Computed values

Gd7TaV7O29(BO3) in Cm
functional: HSE06
cell volume: 1283 Å³
number of atoms in the cell: 96

TaRuRhPd in Pmmm
functional: r2SCAN
cell volume (Z = 1): 58.56 Å³
volume per atom: 14.64 Å³

YInAlN3 in I4mm
functional: LDA
cell volume (Z = 2): 141.5 Å³

C6H4BrN3 in Fdd2
functional: HSE06+D3(BJ)
cell volume (224 atoms): 2686 Å³

Be4TeS3 in P-43m
functional: PBEsol
cell volume (8 atoms): 128.2 Å³

C6H7N3O3 in P212121
functional: r2SCAN+rVV10
cell volume: 680.2 Å³
number of atoms in the cell: 76
volume per atom: 8.950 Å³

Cs3RbRhO4 in Cm
functional: PBEsol
cell volume: 414.0 Å³
number of formula units Z: 2
volume per atom: 23.00 Å³

Yb2Ag7 in Cmcm
functional: r2SCAN
cell volume (Z = 4): 724.0 Å³

Ag3TeS3I in R3m
functional: r2SCAN+rVV10
cell volume (hexagonal axes, Z = 3): 625.4 Å³

BaGeOsO6 in P312
functional: HSE06
cell volume: 129.5 Å³
number of formula units Z: 1

MgTiO3 in Pm-3m
functional: r2SCAN
cell volume (Z = 1): 55.48 Å³

PbSnTe2 in P4/mmm
functional: CHGNet 0.3.0 (machine-learned potential)
cell volume: 136.7 Å³
number of atoms in the cell: 4

PdPtSn2 in Pmn21
functional: PBEsol
cell volume (8 atoms): 152.9 Å³

PbAl12O19 (lead hexaaluminate) in P63/mmc
functional: r2SCAN
cell volume: 592.0 Å³
number of atoms in the cell: 64
volume per atom: 9.250 Å³

4H-elemental silicon
functional: SevenNet-0 (machine-learned potential)
cell volume: 163.5 Å³
number of atoms in the cell: 8

La2Ni2Te in P-6m2
functional: r2SCAN
cell volume (5 atoms): 126.5 Å³

Hg2Zn3O5 in R3m
functional: LDA
cell volume (hexagonal axes, 30 atoms): 395.7 Å³

Mn3Ni2 in Immm
functional: HSE06
remark: doubtful
cell volume: 146.4 Å³
number of atoms in the cell: 10

Pb5SSe4 in I4/mmm
functional: r2SCAN
cell volume (20 atoms): 578.5 Å³

NiRh4In5 in P4/mmm
functional: r2SCAN
cell volume (10 atoms): 161.9 Å³

In2SnGeO7 in Cm
functional: r2SCAN
cell volume: 304.7 Å³
number of formula units Z: 2

CaZnPb in P63mc
functional: r2SCAN
cell volume (6 atoms): 148.7 Å³

ZrGeO4 (zirconium orthogermanate) in Pmn21
functional: rigid-ion Morse (force field)
cell volume (Z = 2): 133.0 Å³

Cu2TaAl in P4/nmm
functional: r2SCAN
cell volume: 110.6 Å³
number of atoms in the cell: 8

Ag2HgSnS4 in I-42m
functional: MS0
cell volume (16 atoms): 396.9 Å³

Nb4S5Se3 in P3m1
functional: r2SCAN+D3(BJ)
cell volume: 247.0 Å³
number of formula units Z: 1
volume per atom: 20.58 Å³

TaCo2Al in Fm-3m
functional: PBEsol
cell volume: 204.2 Å³
number of atoms in the cell: 16

HfC2 in Cmmm
functional: PBEsol
cell volume: 60.22 Å³
number of atoms in the cell: 6

H4GeNI3 in R3
functional: HSE06+D3
cell volume (hexagonal axes, Z = 3): 675.2 Å³
volume per atom: 25.01 Å³

Mg2Sc2O5 in P63/mmc
functional: PBEsol
cell volume (Z = 2): 218.9 Å³

Sr2HfRuO6 in P4/mcc
functional: PBE
cell volume: 263.6 Å³
number of formula units Z: 2

C4H8CuN2O4 in P21/c
functional: rVV10
cell volume: 633.8 Å³
number of formula units Z: 4